compound  theory  work of separation (WoS) [J/m²]  min(W_sep, 2γ_metal) [J/m²]  wetting angle [°]  separation between the metal and substrate slabs [Å]
Ti(0001) in contact with C-terminated antiperovskite-type Ti3AlC(001)  r2SCAN+rVV10  4.00  4.00  48.4  1.78